[PET-OMAD-S (machine-learned potential)] ZrW₅N₆ (P3̄m1): min. optical phonon freq. at Γ (imag. as negative) = -173.8 1/cm
[HSE] tetragonal AGS, uniaxial [001] strain of +0.75%: min. optical phonon freq. at Γ (imag. as negative) = 40.95 1/cm
[PET-OMAD-S (machine-learned potential)] Hg5S4Se (I4/mmm): min. optical phonon freq. at Γ (imag. as negative) = 27.08 1/cm
[MACE-MPA-0 (machine-learned potential)] Lu3Zr (Pm-3m), on the lattice of Sc3Zr: min. optical phonon freq. at Γ (imag. as negative) = 66.68 1/cm
[r²SCAN] zircon-type LuPO4 (I41/amd), at 6 GPa: min. optical phonon freq. at Γ (imag. as negative) = 93.05 1/cm, average electronic part of the relative permittivity = 3.202, static refractive index n(0) averaged over directions = 1.789, optical anisotropy Δn (n_e − n_o) = 0.086 [experimental value: LuPO4 (I41/amd) at ambient pressure: refractive index 1.675 (at 589 nm, in the basal plane)]
[GGA-PBEsol] LuRuIn₅ (P4/mmm): min. optical phonon freq. at Γ (imag. as negative) = 73.72 1/cm, basal-plane resistivity due to electron-phonon scattering at 300 K = 18.33 μΩ-cm, phonon contribution to the c-axis resistivity at 300 K = 21.45 μΩ-cm, EPC constant λ = 0.314, electronic MFP λ_e (T = 300 K) = 8.987 nm
[r²SCAN] ZrSc₇Sb₄ (I4̄2m): min. optical phonon freq. at Γ (imag. as negative) = 91.15 1/cm
[GGA-PBEsol] TiNbGaAl (Pmmm): min. optical phonon freq. at Γ (imag. as negative) = 169.1 1/cm
[GGA-PBEsol] ordered Cd₀.₂Zn₀.₈O (R3m): min. optical phonon freq. at Γ (imag. as negative) = 36.93 1/cm
[HSE06+D3(BJ)] WTeCl₄ (P1̄): min. optical phonon freq. at Γ (imag. as negative) = 31.51 1/cm
[GGA-PBEsol] ordered PbS₀.₂₅Se₀.₂₅Te₀.₅ (P3m1), lattice parameters set to Hg₄SSeTe₂ values: min. optical phonon freq. at Γ (imag. as negative) = -39.07 1/cm
[r²SCAN] PbTi₂SnO₆ (R3m) (remark: doubtful: the cells may differ in a second way, such as a distortion that only some of them made, so their differences needn't come from the stated change): min. optical phonon freq. at Γ (imag. as negative) = 68.26 1/cm
[GGA-PBEsol] SrB₂ZrS₃O₃ (P1): min. optical phonon freq. at Γ (imag. as negative) = 83.16 1/cm, average electronic part of the relative permittivity = 5.193, static refractive index n(0) averaged over directions = 2.279
[GGA-PBEsol] CsKAu2F8 (Imm2): min. optical phonon freq. at Γ (imag. as negative) = -35.82 1/cm, average electronic part of the relative permittivity = 2.545, static refractive index n(0) averaged over directions = 1.595
[HSE] MoP2 (Cmc21), -1% uniaxial strain along [100]: min. optical phonon freq. at Γ (imag. as negative) = 225.8 1/cm
[HISS] WTa₅Ag₂ (P4̄m2): min. optical phonon freq. at Γ (imag. as negative) = -58.01 1/cm